Computed values

r²SCAN+rVV10 predicts that GePN3 [P2_1, no. 4] has a magnetic moment of 0.00 μB per formula unit. r²SCAN+rVV10 gives K3Tc4O12 [P4/mmm, no. 123] a magnetic moment of 0.00 μB per formula unit. DFT (r2SCAN) predicts that TiMo2B2 [P4/mbm, no. 127] has a magnetic moment of 0.00 μB per formula unit. r²SCAN+rVV10 predicts that PdS2O6F2 (palladium(II) fluorosulfate) [P-3, no. 147] has a magnetic moment of 2.00 μB per formula unit.